First-principles data

According to SCAN+rVV10, LiZrPtGa (F-43m) has a unit cell volume (16 atoms) of 244.8 Å³.
According to DFT-PBEsol, Bi2 In1 Ti5 (I4/mcm) has a unit cell volume (Z = 4) of 607.0 Å³.
At the SevenNet-0 (machine-learned potential) level, scheelite-type silver(I) perrhenate shows a unit cell volume of 360.8 Å³, a number of atoms in the cell of 24 and a volume per atom of 15.03 Å³.
According to r2SCAN+rVV10, Ca1 Mg1 Te2 (P4/nmm) has a unit cell volume (8 atoms) of 233.0 Å³.
According to DFT-PBEsol, Ba2BiSbO6 (C2/m) has a unit cell volume (20 atoms) of 311.3 Å³.
At the DFT-r2SCAN level, Al7 Cu5 La1 (Imm2) shows a unit cell volume of 393.9 Å³, a number of formula units Z of 2 and a volume per atom of 15.15 Å³.
According to r2SCAN+rVV10, Bi1 Ga2 Na3 Sn2 (Cmcm) has a unit cell volume (Z = 4) of 831.7 Å³ and a volume per atom of 25.99 Å³.
According to DFT-PBEsol, Ag1 Bi1 Br6 Na2 (R3) has a unit cell volume (hexagonal axes) of 898.0 Å³ and a number of formula units Z of 3.
At the r2SCAN+rVV10 level, Cs1 N6 Y2 Zr3 (P-3m1) shows a unit cell volume of 174.4 Å³, a number of formula units Z of 1 and a volume per atom of 14.53 Å³.
According to SevenNet-0 (machine-learned potential), SmMn2Ge2 (I4/mmm) has a unit cell volume (Z = 2) of 173.7 Å³.
According to HISS, LuIrFeB2 (I-4m2) has a unit cell volume (Z = 2) of 129.5 Å³.
At the MACE-MPA-0 (machine-learned potential) level, Mo1 N2 Zr1 (P4/mmm) shows a unit cell volume of 45.22 Å³, a number of atoms in the cell of 4 and a volume per atom of 11.31 Å³.